| compound | space group | case | expt. | theory | result |
|---|---|---|---|---|---|
| C8H7KO2Se | P21/c | - | - | r2SCAN+rVV10 | elastic constant (C46) -1.4 GPa |
| C38-type MnAlGe | - | - | - | DFT (r2SCAN) | nearest neighbours (Al–Ge) 2.50 Å; nearest neighbours (Mn–Ge) 2.56 Å |
| CsAg₃S₂ | C2/m, no. 12 | - | - | hybrid DFT (HSE06) | calculated band gap 1.3 eV |
| Cu₂MgSiTe₄ | I4̄2m, no. 121 | - | - | r2SCAN+rVV10 | calculated Kane energy of the transition across the least direct gap 5.41 eV |
| wurtzite GaP | P63mc | - | GaP (cubic, F-43m): density = 4.138 g/cm³ (300 K); GaP (sphalerite, F-43m): cohesive energy = 3.677 eV per atom (atomization enthalpy at 298 K, emf) | DFT (r2SCAN) | energy above hull 10 meV/atom; cohesive energy 3.63 eV/atom; density 4.13 g/cm³ |
| Mg₃ZnO₄ | C2/m, no. 12 | +0.8% equibiaxial strain in (010) | - | mBJ | calculated band gap 5.1 eV |
| Cd6BeNiCr16S32 | Cm | (010) surface | - | DFT (r2SCAN) | work function 4.8 eV |
| TlTh₂Se₆ | Immm, no. 71 | - | - | r2SCAN+rVV10 | states at Fermi level with spin-orbit coupling 0.08 per eV per atom |
| fluorite ZrO₂ | - | - | density = 5.89 g/cm³ (cubic, single crystal, synthetic gem cubic zirconia), a = 5.08 Å (fluorite) | DFT (r2SCAN) | density 6.209 g/cm³; mean distance to the nearest neighbour 2.204 Å; lattice constant a 5.089 Å; shortest distance from Zr to another atom 2.204 Å |
| Rh₃Cu₂ | R3̄m, no. 166 | - | - | DFT (r2SCAN) | mean energy of a set of vacancies 1.57 eV |
| BaCa₂Mg₂Sn₂ | R3̄m, no. 166 | - | - | DFT (r2SCAN) | width of hyperbolic range 0.00 eV; mean interband ε2 from 800 to 2500 nm 9.7 |
| BeAlAsSe | R3m | temperature: 300, grain: 20 | - | r2SCAN+rVV10 | lattice thermal conductivity in its best direction at 300 K by the Boltzmann equation in r2SCAN 45.34 W/(m K); mean lattice thermal conductivity with one isotope of each element at 300 K by the Boltzmann equation in r2SCAN 48.16 W/(m K); share of the heat-carrying phonons' scattering that is by four-phonon collisions at 300 K by the Boltzmann equation in r2SCAN 9.1 %; free path beyond which half of the heat is carried at 300 K by the Boltzmann equation in r2SCAN 133.1 nm; lattice thermal conductivity along a at 300 K by the Boltzmann equation in r2SCAN 42.98 W/(m K); lattice thermal conductivity along b at 300 K by the Boltzmann equation in r2SCAN 42.98 W/(m K) |